Calculated properties

Task: estimate the r2SCAN+rVV10 result for Mg2CdSb2 (P3m1).
Answer: in-plane (ab) hole effective mass 1.0 m0 and mh* (∥ c) 0.20 m0

Task: estimate the DFT-r2SCAN result for Cr2SrBaO8 (R-3, rhombohedral).
Answer: in-plane (ab) hole effective mass 6.7 m0 and mh* (∥ c) 3.5 m0

Task: estimate the DFT-r2SCAN result for CrPm6Si2S14 (P1, triclinic).
Answer: hole mass along an axis tilted 13° from [1−1−1] 5.3 m0, hole mass along an axis tilted 20° from [111] 17 m0 and hole mass along an axis tilted 8° from [01−1] 28 m0

Task: estimate the r2SCAN+U result for CsFeOsO6 (P312).
Answer: in-plane (ab) hole effective mass 5.3 m0

Task: estimate the DFT-r2SCAN result for HfSrLi2F8 (I-4, tetragonal).
Answer: in-plane (ab) hole effective mass 28 m0 and mh* (∥ c) 23 m0

Task: estimate the r2SCAN+rVV10 result for Hg2SiSe4 (I-4, tetragonal).
Answer: in-plane (ab) hole effective mass 0.62 m0 and mh* (∥ c) 5.3 m0

Task: estimate the DFT-r2SCAN result for AmAlBa2O5 (P21, monoclinic).
Answer: mh* along b 34 m0 and hole eff. mass (13° from a) 42 m0

Q: What does r2SCAN+rVV10 give for BiSmK2Se4 (P2/m, monoclinic)?
A: The m*h,a is 0.47 m0, the mh* along b is 2.3 m0 and the hole effective mass perpendicular to the ab plane is 14 m0.

Q: What does DFT-r2SCAN give for Ca3OsO6 (P21/c)?
A: The mh* along b is 3.7 m0, the effective mass of holes at 10° to the bc-plane normal is 14 m0 and the effective mass of holes at 10° to the c-axis is 29 m0.

Task: estimate the DFT-r2SCAN result for PuSrO4 (C2/m, monoclinic).
Answer: effective mass of holes at 5° to the bc-plane normal 1.1 m0, mh* along b 2.5 m0 and effective mass of holes at 5° to the c-axis 2.9 m0

Q: What does r2SCAN+rVV10 give for Cs2Mg2BiP (P4mm)?
A: The in-plane (ab) hole effective mass is 0.41 m0 and the mh* (∥ c) is 4.4 m0.

Q: What does r2SCAN+rVV10 give for SnBaOS (Pbcm, orthorhombic)?
A: The mh* along b is 3.5 m0, the m*h,a is 4.2 m0 and the mh* (∥ c) is 4.5 m0.